Si_{i} in YB4 (space group No. 127) was studied in r²SCAN (remark: with one B atom pushed out of its site, with the framework broken), where its binding energy of one added Si atom equals -3.52 eV.
Interstitial Si in Fe4Pt (space group I4/m) was studied in r²SCAN (remark: with the framework broken), where its binding energy of one added Si atom equals -3.06 eV.